First-principles data

NiAu2Zn [#123] by WC → unit cell volume 58.28 Å³, number of atoms in the cell 4